Simulation summary

the Sb(01-12)/BiOBr monolayer contact was studied in r²SCAN+rVV10 with HSE06 band edges (remark: this method failed a lab check: a barrier's change between two contacts, against spectra), where its hole barrier height equals 3.391 eV.
amorphous SrZrO3 on GaN was studied in r²SCAN with hybrid band edges (remark: a learned potential made the glass), where its valence band offset (hole barrier) equals 0.844 eV.
a-Al2O3 covered by crystalline Zr3WN4, interfacial oxygen 4.5 nm⁻² was studied in r²SCAN with HSE06 band edges (remark: a learned potential made the glass; doubtful), where its hole barrier height equals 3.947 eV.
the Pb(100)/BiOI monolayer contact was studied in r²SCAN+rVV10 with HSE06 band edges (remark: this method failed a lab check: a barrier's change between two contacts, against spectra), where its hole barrier height equals 2.468 eV.
Within r²SCAN+rVV10 with HSE06 band edges, BiSe2(100) contacted by LuPd(111) (remark: this method failed a lab check: a barrier's change between two metals on one substrate) is found to have a hole barrier height of 0.895 eV.
Within r²SCAN+rVV10 with HSE06 band edges, P4/mmm NbIr(100) on I4/mmm Bi2O2Te(101), fit 3 (remark: this method failed a lab check: a barrier's change between two metals on one substrate) is found to have a hole barrier height of 0.924 eV.
Within r²SCAN with HSE06 band edges, a-HfO2 covered by largely disordered BeTa, interfacial oxygen 2 nm⁻² (remark: a learned potential made the glass; doubtful) is found to have a hole barrier height of 4.089 eV.
Within r²SCAN with HSE06 band edges, a-HfSiO4 covered by RhTa (remark: a learned potential made the glass; doubtful) is found to have a hole barrier height of 4.497 eV.